DFT results

With TASK, we obtain for TiNb₄ (C2/m) ([100] axis strained uniaxially by -1.6%) an electronic DOS in a window of about ±0.2 eV centered on the Fermi energy of 1.294 states/eV per atom.
With DFT-r2SCAN, we obtain for Zr₅BSb₃ (P6₃/mcm) an absorption cross section per unit volume of a small sphere in water from 400 to 700 nm of 14 μm²/μm³ and an absorption cross section per unit volume of a small sphere in water from 700 to 1350 nm of 5.1 μm²/μm³.
With DFT-r2SCAN, we obtain for BaNi₂Zn (Pmma) an average net Bader charge per Ba atom of 1.12 e, an average net Bader charge per Ni atom of -0.33 e and an average net Bader charge per Zn atom of -0.46 e.
With DFT-PBEsol, we obtain for W5Mo3 (P4/mmm) a basal-plane ρe-ph at 300 K of 5.285 μΩ·cm, an e-ph resistivity at 300 K (I ∥ c) of 5.871 μΩ·cm, an electron-phonon coupling parameter of 0.305 and an electron mean free path at 300 K of 15.76 nm.
With DFT-r2SCAN, we obtain for Y₂PtZn₂ (C2/m) a plasma energy of 3.62 eV, an rms band velocity at the Fermi level of 3.82 ×10⁵ m/s, a product of electrical resistivity ρ and carrier mean free path λ of 15.8 ×10⁻¹⁶ Ω m², a min. plasma freq. of 2.63 eV, a largest intraband plasma frequency of 4.67 eV and a ρ × λ (best axis) of 10.4 ×10⁻¹⁶ Ω m².
With DFT-r2SCAN, we obtain for La3Pt4P4 (Immm) a CIELAB lightness L* of 70, a redness (a*) of -1, a yellowness (b*) of 3 and a chroma C* of 3.
Calculations on holes in the valence band of Sn₄TeS₃ (Pm) with HSE06+SOC yield a peak τ-scaled power factor σS²/τ at 300 K of 6.1 ×10¹⁰ W/(m K² s), a peak τ-scaled power factor σS²/τ at 600 K of 12 ×10¹⁰ W/(m K² s) and a peak τ-scaled power factor σS²/τ at 900 K of 17 ×10¹⁰ W/(m K² s).
With DFT-r2SCAN, we obtain for SrLaIr2Ge4 (Amm2) an imaginary part of the interband dielectric function at 3 eV of 8.7 and an imaginary part of the interband dielectric function at 5 eV of 7.7.
Calculations on SnSiC₂ (Pmm2) with DFT-r2SCAN yield a V/N of 16 Å³ per atom.
Calculations on a sheet of Ga4TeSeS2 with DFT (LDA) (remark: doubtful) yield an ionization energy of 5.7 eV.
With DFT-HSE06, we obtain for Na₂Li₂Cu₆Mg₂As₄S₁₃ (I222) a theoretical band gap Eg of 2.4 eV.
With DFT-r2SCAN, we obtain for Hf₃Zr₃CrBi₂ (P-62m) a magnitude of CQ(Zr) of 31.9 MHz, a highest pure quadrupole resonance frequency of zirconium of 8.93 MHz, a Vzz(Cr) of 3.65 ×10²¹ V/m², an electric field gradient asymmetry η at the chromium nucleus of 0.00, a magnitude of CQ(Cr) of 13.2 MHz and a highest pure quadrupole resonance frequency of chromium of 6.61 MHz.
Calculations on Cu₃(SeO₃)₂Cl₂ (C2/m) with r2SCAN+rVV10 yield a hole effective mass mh* at 14° to the [10−1] axis of 2.4 mₑ, a hole effective mass mh* at 3° to the [101] axis of 4.4 mₑ and a mh* (∥ b) of 14 mₑ.
Calculations on lithium magnesium orthosilicate (Li₂MgSiO₄) (I-4) with DFT-r2SCAN yield a crystal density of 2.64 g/cm³, a formation energy with respect to competing phases of 24 meV atom⁻¹ and a cohesive energy (E_coh) of 5.40 eV atom⁻¹.
Calculations on Y2ScSnC (P4/mmm) with DFT-r2SCAN yield a Fermi-level density of states g(EF) in the presence of SOC of 0.47 per eV per atom.
Calculations on K₂CdBr₂F₂ (I4/mmm) with r2SCAN+rVV10 yield a me* of 0.45 mₑ.